Calculated properties

trigonal terbium thulium silver oxide (TbTmAg2O4) [No. 164] by DFT-r2SCAN -> effective hole mass parallel to the ab plane 1.8 mₑ, m_h* along c 6.6 mₑ
triclinic yttrium mercury telluride (YHgTe2) [No. 2] by r²SCAN+rVV10 -> calculated lowest direct bandgap 1.39 eV, calculated band gap including spin-orbit coupling 0.49 eV
orthorhombic strontium tin selenide (Sr2SnSe4) [No. 40] by r²SCAN+rVV10 -> V/N 30.1 Å³/atom
double perovskite LiSr2ReO6 [No. 87] by DFT-r2SCAN -> V/N 12.2 Å³/atom
rhombohedral magnesium cadmium sulfide (MgCd4S5) [No. 160] by r²SCAN+rVV10 and r²SCAN -> maximum longitudinal piezoelectric stress coefficient 0.40 C/m2, largest longitudinal piezoelectric modulus d 7.7 pC/N, max. piezo charge constant d (shear mode) 13.3 pC/N, magnitude of the hydrostatic piezoelectric coefficient d_h 0.0 pC/N, maximum g_33 over all directions 99.9 mV m/N, highest electromechanical coupling constant K² (thickness mode) 2.2 %
YTaSb [P4/nmm] by optB88-vdW -> ΔE_f -0.55 eV atom⁻¹
marcasite-type RuTe2 [Pnnm], (010) surface, ending in Te over Ru, from the bulk band edges by DFT-HSE06 -> surface ionization potential (IP) 4.79 eV
tetragonal yttrium molybdenum ruthenium boride (Y2MoRu5B2) [No. 127] by DFT-r2SCAN -> average Y Bader charge 1.62 e, average Mo Bader charge 0.60 e, average Ru Bader charge -0.61 e, average B Bader charge -0.40 e